Simulation summary

DFT (r2SCAN) predicts that SrCr₁₀O₁₅ (strontium chromium oxide) (Cmce, no. 64) has a unit cell volume of 1077 Å³, a number of formula units Z of 4 and a volume per atom of 10.36 Å³.
AM05 gives LuAsSSe₃ (P1, no. 1) a volume of the unit cell (Z = 1) of 141.9 Å³.
DFT (r2SCAN) gives the Ni-Au-Cu-In compound Ni₂AuCuIn₈ (P422, no. 89) a cell volume of 234.5 Å³ and a number of atoms in the cell of 12.
PET-OMat-S (machine-learned potential) gives Zr4SnC2Sb (P-6m2) a cell volume (Z = 1) of 145.1 Å³.
PBE+U gives Na₂La₂V₃O₁₀ (sodium lanthanum vanadium oxide) (I4/mmm, no. 139) a cell volume V (Z = 2) of 423.6 Å³ and a volume per atom of 12.46 Å³.
hybrid DFT (HSE06) gives W2Pd (P4/nmm) a unit cell volume (6 atoms) of 92.28 Å³ and a volume per atom of 15.38 Å³.
PBEsol+D3(BJ) gives Sn₃As₄ (tin arsenide) (P4̄3m, no. 215) a cell volume of 180.7 Å³ and a number of formula units Z of 1.
r2SCAN+rVV10 gives Hf₉Pb₄C₆ (hafnium lead carbide) (R3̄m, no. 166) a volume of the conventional unit cell (hexagonal axes, 57 atoms) of 957.6 Å³.
HSEsol predicts that the Mo-Ir-Cu compound MoIr₂Cu (P4/mmm, no. 123) has a conventional cell volume (4 atoms) of 54.04 Å³.
DFT (r2SCAN) predicts that Er2NiSn6 (Cmmm) has a unit-cell volume of 427.7 Å³ and a number of atoms in the cell of 18.
SOGGA predicts that Sn₂PbSTe₂ (Cm, no. 8) has a unit cell volume of 343.2 Å³ and a number of atoms in the cell of 12.
PET-OMAD-S (machine-learned potential) predicts that Sc₃InAlN₅ (scandium indium aluminum nitride) (R3m, no. 160) has a unit cell volume (hexagonal axes) of 325.8 Å³ and a number of formula units Z of 3.
DFT-PBEsol predicts that B11 ZrAg has a conventional cell volume (4 atoms) of 77.51 Å³ and a volume per atom of 19.38 Å³.
DFT (r2SCAN) predicts that Zn₆PAs₃ (R3̄m, no. 166) has a unit cell volume (hexagonal axes) of 586.2 Å³, a number of formula units Z of 3 and a volume per atom of 19.54 Å³.
rigid-ion Morse (force field) predicts that ordered Zr₀.₅Ti₀.₅O₂ (P4/mmm, no. 123) has a volume of the conventional unit cell (6 atoms) of 63.29 Å³.
r2SCAN+rVV10 gives Sr₂NbMoO₆ (strontium niobium molybdenum oxide) (C2/m, no. 12) a volume of the unit cell of 257.4 Å³, a number of atoms in the cell of 20 and a volume per atom of 12.87 Å³.